Simulation summary

| Compound | Symmetry | Theory | Result |
|---|---|---|---|
| La₆P₅F | C2/m, No. 12 | r2SCAN+rVV10 | interband part of Im ε(ω) at a photon energy of 0.5 eV 10; interband part of Im ε(ω) at a photon energy of 0.75 eV 3.5; interband part of Im ε(ω) at a photon energy of 1 eV 1.6; interband part of Im ε(ω) at a photon energy of 1.25 eV 0.95; interband part of Im ε(ω) at a photon energy of 1.5 eV 0.85; interband part of Im ε(ω) at a photon energy of 2 eV 5.0 |
| V₄Mo₃Al | P4/mmm, No. 123 | r2SCAN | interband part of Im ε(ω) at a photon energy of 3 eV 25; interband part of Im ε(ω) at a photon energy of 5 eV 13 |
| PbS | Pm-3m | r2SCAN | interband part of Im ε(ω) at a photon energy of 3 eV 22; interband part of Im ε(ω) at a photon energy of 5 eV 8.5 |
| MoPt6Cu | P4/mmm | r2SCAN | interband part of Im ε(ω) at a photon energy of 0.5 eV 59; interband part of Im ε(ω) at a photon energy of 0.75 eV 80; interband part of Im ε(ω) at a photon energy of 1 eV 84; interband part of Im ε(ω) at a photon energy of 1.25 eV 65; interband part of Im ε(ω) at a photon energy of 1.5 eV 59; interband part of Im ε(ω) at a photon energy of 2 eV 50 |
| MgNiBN | P4/nmm | r2SCAN | interband part of Im ε(ω) at a photon energy of 3 eV 8.5; interband part of Im ε(ω) at a photon energy of 5 eV 6.1 |
| NbPt₂Be | P4/mmm, No. 123 | r2SCAN | interband part of Im ε(ω) at a photon energy of 3 eV 15; interband part of Im ε(ω) at a photon energy of 5 eV 11 |
| BaAg2Ga | P63/mmc | r2SCAN | interband part of Im ε(ω) at a photon energy of 0.5 eV 41; interband part of Im ε(ω) at a photon energy of 0.75 eV 38; interband part of Im ε(ω) at a photon energy of 1 eV 22; interband part of Im ε(ω) at a photon energy of 1.25 eV 15; interband part of Im ε(ω) at a photon energy of 1.5 eV 11; interband part of Im ε(ω) at a photon energy of 2 eV 11 |
| SrRh₂Zn₂ | I4/mmm, No. 139 | r2SCAN | interband part of Im ε(ω) at a photon energy of 3 eV 12; interband part of Im ε(ω) at a photon energy of 5 eV 4.5 |
| HfTaTe4 | C2/m | r2SCAN+rVV10 | interband part of Im ε(ω) at a photon energy of 3 eV 5.9; interband part of Im ε(ω) at a photon energy of 5 eV 10 |
| TaCoGa₂ | P4/mmm, No. 123 | r2SCAN | interband part of Im ε(ω) at a photon energy of 0.5 eV 43; interband part of Im ε(ω) at a photon energy of 0.75 eV 47; interband part of Im ε(ω) at a photon energy of 1 eV 45; interband part of Im ε(ω) at a photon energy of 1.25 eV 31; interband part of Im ε(ω) at a photon energy of 1.5 eV 26; interband part of Im ε(ω) at a photon energy of 2 eV 20 |
| La2PdPt3Sb4 | P-4m2 | r2SCAN | interband part of Im ε(ω) at a photon energy of 3 eV 11; interband part of Im ε(ω) at a photon energy of 5 eV 7.3 |
| La₂Mg₅Zn₁₂ | R3̄m, No. 166 | r2SCAN | interband part of Im ε(ω) at a photon energy of 0.5 eV 94; interband part of Im ε(ω) at a photon energy of 0.75 eV 72; interband part of Im ε(ω) at a photon energy of 1 eV 62; interband part of Im ε(ω) at a photon energy of 1.25 eV 50; interband part of Im ε(ω) at a photon energy of 1.5 eV 41; interband part of Im ε(ω) at a photon energy of 2 eV 30 |